B2 TlLa / PBEsol with the coupling to phonons / linear specific heat coefficient: 6.47 mJ/(mol K²)
CsCl-type RuSi in Pm-3m / PBEsol with the coupling to phonons / linear specific heat coefficient: 0.65 mJ/(mol K²)
hexagonal Ga2Mg in P6_3/mmc, hexagonal / PBEsol with the coupling to phonons / linear specific heat coefficient: 3.06 mJ/(mol K²)
cubic PdTeSe in P2_13, cubic / PBEsol with the coupling to phonons / linear specific heat coefficient: 5.88 mJ/(mol K²)
YThH6 in Pm-3 / PBEsol with the coupling to phonons / linear specific heat coefficient: 5.67 mJ/(mol K²)
rhombohedral SnP3 in R-3m, rhombohedral / PBEsol with the coupling to phonons / linear specific heat coefficient: 3.52 mJ/(mol K²)
hexagonal TlMg2 in P-62m, hexagonal / PBEsol with the coupling to phonons / linear specific heat coefficient: 4.01 mJ/(mol K²)
hexagonal GaSrSi in P6_3/mmc, hexagonal / PBEsol with the coupling to phonons / linear specific heat coefficient: 6.72 mJ/(mol K²)
trigonal SnPbTlTe3 in P3m1, trigonal / PBEsol with the coupling to phonons / linear specific heat coefficient: 17.58 mJ/(mol K²)
rhombohedral Sn3InIrRu in R3m, rhombohedral / PBEsol with the coupling to phonons / linear specific heat coefficient: 18.54 mJ/(mol K²)
BaPd2P4 in I4/mmm / PBEsol with the coupling to phonons / linear specific heat coefficient: 5.44 mJ/(mol K²)
tetragonal RuMg3Sc2 in P4/mmm, tetragonal / PBEsol with the coupling to phonons / linear specific heat coefficient: 7.53 mJ/(mol K²)